Computed values

SrY2Al9 (R-3m) | r2SCAN meta-GGA (remark: metallic, and in good metals electrons carry most of the heat) | electronic thermal conductivity by Wiedemann Franz at 300 K: 26 W/(m K) | bulk over shear modulus: 1.81 | longitudinal sound speed: 6.10 km/s | transverse sound speed: 3.44 km/s | mean sound speed: 3.82 km/s | Debye temperature: 418 K | minimum lattice thermal conductivity: 0.97 W/(m K)
InxAl1−xAs (x = 0.1875)/In0.6875Ga0.3125As0.6875P0.3125 on InP(001) | HSE06 with spin–orbit coupling | electron barrier from the first layer into the second: -0.740 eV | hole barrier from the first layer into the second: -0.221 eV | calculated first layer's gap: 1.753 eV | calculated second layer's gap: 0.792 eV
LaSn2 (I41/amd) | DFT-LDA | volume: 29.1 Å³/atom
vertical MgAl2S4/WS2 heterostructure of monolayers | r²SCAN+rVV10 | binding energy: 14.77 meV/Å² | spacing: 3.38 Å | interface dipole: -0.089 eV
monoclinic Sr3W2O9 (C2/c) | r²SCANh | energy of formation: -2.90 eV/atom
KGeON (Pca21), (010) surface, ending in K over O, from the bulk band edges | HSE06 hybrid DFT | surface electron affinity: -0.64 eV
tetragonal MoZnAl2 (I-4m2) | RPA@r²SCAN | energy of formation: -0.27 eV/atom
C16H13NO6W (P-1) | r²SCAN+rVV10 | electrons per atom (filled shells, C 2p): 2.6 | band centre from the valence band top (filled shells, C 2p): -5.11 eV | electrons per atom (filled shells, O 2p): 4.4 | band centre from the valence band top (filled shells, O 2p): -5.93 eV
M-YNbO4 | r2SCAN meta-GGA | hole Frohlich coupling: 3.78 | hole polaron binding: 278 meV | hole polaron mass: 6.7 m_e | mean longitudinal polar phonon: 70 meV
tetragonal Cu2MnGaSe4 (I-4) | r2SCAN meta-GGA | quadrupole coupling size (Ga): 0.275 MHz | highest NQR line (Ga): 0.138 MHz | field gradient Vzz (Se): 13.7 ×10²¹ V/m² | field gradient's asymmetry (Se): 0.15
orthorhombic La4Pd3Cu (Pmm2) | r2SCAN meta-GGA | field gradient Vzz (Cu): 3.24 ×10²¹ V/m² | field gradient's asymmetry (Cu): 0.67 | quadrupole coupling size (Cu): 17.2 MHz | highest NQR line (Cu): 9.25 MHz
trigonal Ni3Zn2Sb (P-3m1), 121Sb Mössbauer spectrum | r2SCAN meta-GGA | isomer shift against InSb (Sb): 3.08 mm/s | quadrupole coupling (Sb): -1.28 mm/s | field gradient Vzz (Sb): 2.93 ×10²¹ V/m² | field gradient's asymmetry (Sb): 0.00
monoclinic ZrO2 (P21/c), Ca–La complex (Ca(Zr)–La(Zr)) | HSE06 hybrid DFT (remark: the host may rearrange around Ca_Zr–La_Zr(+2); the host may rearrange around Ca_Zr(0); the host may rearrange around La_Zr(+2)) | binding energy (positive if they attract) (Ca_Zr(0) + La_Zr(+2) → Ca_Zr–La_Zr(+2)): 0.81 eV
Rb2KNa3Br6 (C2/m) | r²SCAN+rVV10 | volume: 31.6 Å³/atom
Cs3BiSb2O6 (P-3m1) | r²SCAN shifted to the HSE06 gap with spin–orbit coupling | refractive index at long wavelengths: 2.12 | electronic permittivity: 4.48 | refractive index at 589 nm: 2.28 | birefringence at long wavelengths: 0.118 | birefringence at 589 nm: 0.164 | onset of direct absorption at 1 per μm: 1.75 eV
Sr2Au4Sn3Ge (P-4m2) | r2SCAN meta-GGA | colour CIELAB (L*): 79 | colour CIELAB (a*): 0.00 | colour CIELAB (b*): 9 | colour CIELAB (C*): 9
tetragonal Cr5Ge3 (I4/mcm) | HSE06+D3 | lattice constant a: 9.841 Å | lattice constant c: 4.895 Å; vs experiment: a = 9.427, c = 4.786 Å (D8m)
β-Al2TiO5 (Cmcm), Tb on Ti's site | r²SCAN with HSE06 band edges (remark: further charges may be stable) | zero phonon line (electron capture at charge 0): 3.31 eV | relaxation energy (electron capture at charge 0): 1.34 eV | mean phonon energy (electron capture at charge 0): 86 meV | lower bound on the Huang Rhys factor (electron capture at charge 0): 15.5 | classical barrier to nonradiative capture (electron capture at charge 0): 0.73 eV | emission peak if radiative (electron capture at charge 0): 1.97 eV
Ba3SrSb2O9 (P-1), at 300 K | r2SCAN meta-GGA | median free path (heat carriers): 1.6 nm | median speed (heat carriers): 1.6 km/s | median lifetime (heat carriers): 1.5 ps
film of Sb2Te(0001) on HgCdO2(010) | r²SCAN+rVV10 with HSE06 band edges (remark: this method failed a lab check: a barrier's change between two metals on one substrate) | electron barrier: 0.138 eV | hole barrier: 1.71 eV
Li8Hg2In (R-3m) | r2SCAN meta-GGA | nearest neighbours (Li–Hg): 2.76 Å | nearest neighbours (Li–Li): 2.78 Å | nearest neighbours (Li–In): 2.86 Å
rhombohedral MgB2GeO6 (R-3), (11-20) in-plane biaxial strain of +3% | MACE-MPA-0 (machine-learned potential) | volume: 9.4 Å³/atom
monoclinic La2OTe2 (C2/m) | r2SCAN meta-GGA | net moment: 0.00 μB/atom
Ca2InSn (P4/mmm) | r2SCAN meta-GGA | volume: 27.7 Å³/atom
hexagonal Cs3OBr (P63/mmc) | r²SCAN+rVV10 | shear modulus: 5 GPa | Young's modulus: 14 GPa
monoclinic Ca2ZnNAs (P21/m), (010) surface, thickness t = 3.8 Å | N12 (remark: doubtful: it includes the strain energy of another functional's geometry) | surface energy: 0.78 J/m2
gamma-Hf(H2PO4)(PO4)·2H2O | r²SCAN+rVV10 | electrons per atom (filled shells, O 2p): 5.0 | band centre from the valence band top (filled shells, O 2p): -2.96 eV
monoclinic PtPdS4 (C2/m) | r²SCAN+D3(BJ) | mean distance from S to its 3 nearest neighbours: 2.383 Å
Ca12MgAg6 (Im-3) | r2SCAN meta-GGA | field gradient's asymmetry (Ag): 0.13
AlP(111)A grown on Ca2AsI(0001) | r²SCAN+rVV10 | work of separation: 0.70 J/m² | shortest distance across: 2.69 Å | interface dipole: 0.31 eV
rhombohedral Ba3LaInW2O12 (R3m) | r²SCAN shifted to the HSE06 gap | onset of direct absorption at 1 per μm: 4.62 eV | calculated onset above band gap: 0.14 eV | onset of direct absorption at 10 per μm: 4.94 eV | direct absorption at 589 nm: 0.00 per μm | efficiency of an ideal solar cell 0.5 μm thick by direct absorption: 0.0 %
β-LiGaO2 | DFT-LDA | elastic constant C33: 165 GPa | elastic constant C44: 51.4 GPa | elastic constant C66: 51.8 GPa